Computed values

Formula & Symmetry & Functional & Result \\
\hline
MgAg$_2$Zn & P4/mmm & r2SCAN+SOC & cell volume V 66.44 Å³; number of formula units Z 1; volume per atom 16.61 Å³ \\
B2 W$_{0.5}$Mo$_{0.5}$ & Pm$\bar{3}$m & DFT (LDA) & cell volume V 30.33 Å³; number of atoms in the cell 2; volume per atom 15.16 Å³ \\
rock-salt CoO & Fm-3m & DFT-r2SCAN & cell volume V 75.68 Å³; number of formula units Z 4; volume per atom 9.460 Å³ \\
UTaTe$_8$ & P4/mcc & DFT-r2SCAN & cell volume V 648.0 Å³; number of atoms in the cell 20 \\
GaBiTeSe & Cm & DFT-r2SCAN & cell volume V 697.3 Å³; number of formula units Z 6 \\
Ba$_3$Cr$_2$MoO$_9$ & P6$_3$/mmc & r2SCAN+U & cell volume V (30 atoms) 393.9 Å³ \\
IrTaO4 & P21212 & r2SCANh & cell volume V (Z = 2) 131.5 Å³; volume per atom 10.96 Å³ \\
SiC (carborundum) & R3m & MEAM (force field) & cell volume V (hexagonal axes, 24 atoms) 237.1 Å³; volume per atom 9.881 Å³ \\